## amorphous Hf58Zr28La14 oxynitride with 44% N
r²SCAN+rVV10 results
remark: a learned potential made the glass
dens.: 8.081 g/cm^3
Young's modulus of elasticity: 134.962 GPa
average coordination number of the cations: 5.949
average bond length: 2.200 angstrom
formation energy relative to the pure elements: -2.785 eV atom⁻¹